Computed values

Compound & Space group & Theory & ion-clamped dielectric constant & Refractive index n & Δn & R (below E_g) & Electronic polarizability volume [Å³ per formula unit] \\
\hline
Ba2YTaO6 & I4/m & HSE06 & 4.05 & 2.01 & 0.009 & 0.113 & 18.2 \\
tetragonal RbLiSe & P4/nmm & HSE06 & 3.79 & 1.95 & 0.050 & 0.103 & 8.96 \\